DFT results

monoclinic Zr2TiPdSi4 (space group Pm, monoclinic) by PBEsol → conventional cell volume (8 atoms) 126.5 Å³
monoclinic C38H22 (space group P2_1/c, monoclinic) by HSE06+D3 → volume of the conventional unit cell (120 atoms) 1264 Å³, volume per atom 10.53 Å³
CaMgAsCl (space group R-3m) by r2SCAN+rVV10 → conventional cell volume (hexagonal axes, Z = 6) 583.9 Å³
tetragonal PbGe4S3Te2 (space group I4mm, tetragonal) by SevenNet-0 (machine-learned potential) → unit cell volume 522.8 Å³, number of formula units Z 2
orthorhombic Ti3BeB5 (space group Cmcm, orthorhombic) by r²SCAN → unit cell volume 319.3 Å³, number of formula units Z 4
hexagonal LiCaSn (space group P-6m2, hexagonal) by r²SCAN → unit cell volume 225.0 Å³, number of formula units Z 3
monoclinic Fr3Cs3H2F4 (space group C2/m, monoclinic) by PBEsol → unit cell volume 684.2 Å³, number of atoms in the cell 24
CaFe2O4-type CaCo2O4 by r²SCAN → cell volume V 260.4 Å³, number of atoms in the cell 28
tetragonal BaAl2HfO6 (space group I-42m, tetragonal) by MACE-MPA-0 (machine-learned potential) → cell volume 222.3 Å³, number of formula units Z 2
orthorhombic BaMg2Ge2 (space group Fmmm, orthorhombic) by HSE06 → cell volume V (20 atoms) 494.7 Å³, volume per atom 24.74 Å³
orthorhombic Bi2MoO6 (space group Fmm2, orthorhombic) by r2SCAN+rVV10 → unit cell volume 491.4 Å³, number of formula units Z 4
orthorhombic MnIn4ON4 (space group Cmc2_1, orthorhombic) by r2SCAN+rVV10 → unit cell volume (Z = 4) 600.0 Å³, volume per atom 15.00 Å³
orthorhombic CsZnI3 (space group Cmc2_1, orthorhombic) by SevenNet-l3i5 (machine-learned potential) → cell volume V (20 atoms) 1030 Å³
tetragonal Sr2BeN2 (space group I4/mmm, tetragonal) by PET-MAD-S 1.6 (machine-learned potential) → volume of the unit cell 172.8 Å³, number of atoms in the cell 10, volume per atom 17.28 Å³
c-BAs by PBE+D3 → unit-cell volume 109.5 Å³, number of atoms in the cell 8
monoclinic NbMoHfTiO8 (space group P2, monoclinic) by PET-OMat-S (machine-learned potential) → cell volume V 161.6 Å³, number of atoms in the cell 12
monoclinic Ga2Ge2TeS (space group P2/m, monoclinic) by r2SCAN+D3(BJ) → unit cell volume 300.1 Å³, number of formula units Z 2
Y3SnSe6 (space group Cmc21) by r2SCAN+rVV10 → unit cell volume 1060 Å³, number of formula units Z 4
monoclinic Mg3Cd5SbN (space group Cm, monoclinic) by r²SCAN → unit cell volume 2304 Å³, number of formula units Z 12
rhombohedral MgSe (space group R3m, rhombohedral) by r2SCAN+rVV10 → unit-cell volume (hexagonal axes) 468.7 Å³, number of formula units Z 9
orthorhombic NiSi2 (space group Pnnm, orthorhombic) by N12 → unit cell volume (Z = 2) 76.57 Å³
rhombohedral DyInSe2 (space group R-3m, rhombohedral) by SevenNet-0 (machine-learned potential) → volume of the conventional unit cell (hexagonal axes) 346.5 Å³, number of formula units Z 3
orthorhombic SO2 (space group Pmc2_1, orthorhombic) by PBEsol+D3 → volume of the unit cell 160.7 Å³, number of formula units Z 4
orthorhombic VTaO4 (space group Pmn2_1, orthorhombic) by PBE → cell volume (Z = 2) 136.5 Å³
Cs3Ba2PaS6 (space group C2/m) by r2SCAN+rVV10 → unit cell volume 810.7 Å³, number of atoms in the cell 24
Cu2ScAlO4 (space group C2/m) by PET-OMat-S+D3(BJ) (machine-learned potential) → cell volume V 181.5 Å³, number of atoms in the cell 16, volume per atom 11.34 Å³
monoclinic MgPb4SnSe5S (space group Pm, monoclinic) by PET-OMAD-S (machine-learned potential) → volume of the unit cell (Z = 1) 315.5 Å³, volume per atom 26.29 Å³
monoclinic SnGeBi2Te5 (space group Cm, monoclinic) by PET-MAD-S 1.6 (machine-learned potential) → volume of the conventional unit cell (Z = 2) 616.5 Å³
orthorhombic LaAsTe (space group Pnma, orthorhombic) by r2SCAN+rVV10 → conventional cell volume (Z = 4) 344.8 Å³, volume per atom 28.73 Å³
Y4AsTe2S (space group P2/m) by r2SCAN+rVV10 → cell volume 205.8 Å³, number of formula units Z 1
ThNb2C3 (space group Immm) by PBEsol → unit-cell volume 164.4 Å³, number of atoms in the cell 12
monoclinic Co2WCl7 (space group P2/c, monoclinic) by r2SCAN+U → unit cell volume 554.8 Å³, number of formula units Z 2